DFT results

Crystal, Space group, Case, Theory, Energy of a vacancy of O in a face [eV]
KBa3BiZn2Ge3O14, P21, "element: O, face: (0 0 1)", r2SCAN, 0.58
Y5W2O12, C2/m, -, r²SCAN+U, 5.13
LaAgO3, Pbcm, element: O, r2SCAN, 1.19
MgMo2O5, Cmcm, -, r²SCAN+U, 4.02